First-principles data

Sb on Ge's site in Dy3AgGeS7 (space group P63) (in the growth that favours it most) was studied in r2SCAN with HSE06 band edges, where its formation energy with Fermi level at valence band top (charge +1) equals -0.08 eV, its formation energy with Fermi level at valence band top (charge 0) equals 1.59 eV and its formation energy with Fermi level at valence band top (charge -1) equals 3.40 eV. Sm substituting for Cd (Sm(Cd)) in spinel Sc2CdSe4 (under the most favorable growth conditions for the defect) was studied in r2SCAN+rVV10 with HSE06 band edges, where its formation energy with Fermi level at valence band top (charge +1) equals -0.06 eV and its formation energy with Fermi level at valence band top (charge 0) equals 1.28 eV. Within r2SCAN with HSE06 band edges, the C self-interstitial (C(i)) in Al3BC3 (space group No. 185) (under the most favorable growth conditions for the defect) is found to have a formation energy with Fermi level at valence band top (charge +2) of 2.82 eV, a formation energy with Fermi level at valence band top (charge +1) of 3.30 eV, a formation energy with Fermi level at valence band top (charge 0) of 5.02 eV, a formation energy with Fermi level at valence band top (charge -1) of 6.07 eV and a formation energy with Fermi level at valence band top (charge -2) of 7.15 eV. Within r2SCAN with HSE06 band edges, vanadium substituting for Sn in ordered MgSn0.5Ge0.5P2 (space group No. 82) (under the most favorable growth conditions for the defect) is found to have a formation energy with Fermi level at valence band top (charge +1) of 1.32 eV, a formation energy with Fermi level at valence band top (charge 0) of 1.69 eV, a formation energy with Fermi level at valence band top (charge -1) of 2.83 eV, a formation energy with Fermi level at valence band top (charge -2) of 5.26 eV and a formation energy with Fermi level at valence band top (charge -3) of 8.21 eV. Within r2SCAN with HSE06 band edges, F on the O site (F(O)) in MoErO4F (space group No. 14) (4e site at (0.31, 0.22, 0.29), most favorable growth conditions for the defect) (remark: further charges may be stable) is found to have a formation energy with Fermi level at valence band top (charge +1) of -2.17 eV and a formation energy with Fermi level at valence band top (charge 0) of 1.70 eV. Pt vacancy in Ta2FePtSn2 (space group I-42d) (in the growth that favours it most) was studied in r2SCAN with HSE06 band edges (remark: further charges may be stable), where its formation energy with Fermi level at valence band top (charge +2) equals 3.06 eV and its formation energy with Fermi level at valence band top (charge 0) equals 2.62 eV. Mg on Sn's site in Cu2MgSnTe4 (space group I-4) (in the growth that favours it most) was studied in r2SCAN+rVV10 with HSE06 band edges (remark: further charges may be stable), where its formation energy with Fermi level at valence band top (charge -1) equals 1.62 eV and its formation energy with Fermi level at valence band top (charge -2) equals 1.82 eV. Er on Mo's site in ErMoO4Cl (space group C2/m) (in the growth that favours it most) was studied in r2SCAN with HSE06 band edges, where its formation energy with Fermi level at valence band top (charge +1) equals 5.93 eV, its formation energy with Fermi level at valence band top (charge 0) equals 6.42 eV, its formation energy with Fermi level at valence band top (charge -2) equals 10.24 eV and its formation energy with Fermi level at valence band top (charge -3) equals 12.40 eV. A B vacancy defect (Vac(B)) in tetraboron carbide (space group No. 8) (2a site, fractional coordinates 0.69, 0, 0.81, growth limit where the defect forms most readily) was studied in r2SCAN with HSE06 band edges (remark: further charges may be stable), where its formation energy with Fermi level at valence band top (charge +1) equals 0.98 eV, its formation energy with Fermi level at valence band top (charge 0) equals 1.53 eV and its formation energy with Fermi level at valence band top (charge -1) equals 2.87 eV. Within r2SCAN with HSE06 band edges, F substituting for S (F(S)) in Dy2OS2 (space group No. 14) (4e site at (0.18, 0.63, 0.58), most favorable growth conditions for the defect) is found to have a formation energy with Fermi level at valence band top (charge +1) of -1.55 eV and a formation energy with Fermi level at valence band top (charge 0) of 1.90 eV. Within r2SCAN with HSE06 band edges, a H interstitial (H(i)) in Zn7P10 (space group No. 43) (under the most favorable growth conditions for the defect) is found to have a formation energy with Fermi level at valence band top (charge +1) of 0.10 eV and a formation energy with Fermi level at valence band top (charge -1) of 3.19 eV. Within r2SCAN with HSE06 band edges, interstitial H in Ba2AlNbO6 (space group Fm-3m) (in the growth that favours it most) (remark: further charges may be stable) is found to have a formation energy with Fermi level at valence band top (charge +1) of -1.23 eV, a formation energy with Fermi level at valence band top (charge 0) of 2.44 eV and a formation energy with Fermi level at valence band top (charge -1) of 7.40 eV. Within r2SCAN with HSE06 band edges, C substituting for O (C(O)) in zinc selenite (space group No. 62) (Wyckoff 8d, x = 0.19, y = 0.08, z = 0.37, optimal growth conditions for forming this defect) (remark: further charges may be stable) is found to have a formation energy with Fermi level at valence band top (charge -2) of 12.41 eV. Within r2SCAN with HSE06 band edges, Ca on the Ti site (Ca(Ti)) in TiCa4N4 (space group No. 2) (under the most favorable growth conditions for the defect) (remark: further charges may be stable) is found to have a formation energy with Fermi level at valence band top (charge +3) of 1.08 eV, a formation energy with Fermi level at valence band top (charge +2) of 1.23 eV, a formation energy with Fermi level at valence band top (charge +1) of 2.19 eV, a formation energy with Fermi level at valence band top (charge 0) of 3.50 eV, a formation energy with Fermi level at valence band top (charge -1) of 3.91 eV and a formation energy with Fermi level at valence band top (charge -2) of 4.94 eV. Within r2SCAN with HSE06 band edges, Sc on the Al site (Sc(Al)) in Al4Sc2Sr6O15 (space group No. 5) (4c position, (x, y, z) = (0.19, 0.04, 0.76), growth chemical potentials minimizing the defect's E_form) (remark: further charges may be stable) is found to have a formation energy with Fermi level at valence band top (charge -1) of 6.33 eV and a formation energy with Fermi level at valence band top (charge -2) of 11.44 eV. Within r2SCAN with HSE06 band edges, an Y vacancy defect (Vac(Y)) in AlY3O6 (space group No. 36) (8b (0.19 0.39 0.04), allowed μi giving the lowest defect E_form) is found to have a formation energy with Fermi level at valence band top (charge +3) of 3.89 eV, a formation energy with Fermi level at valence band top (charge +2) of 3.74 eV, a formation energy with Fermi level at valence band top (charge +1) of 4.24 eV, a formation energy with Fermi level at valence band top (charge 0) of 5.34 eV, a formation energy with Fermi level at valence band top (charge -1) of 6.80 eV and a formation energy with Fermi level at valence band top (charge -2) of 8.69 eV.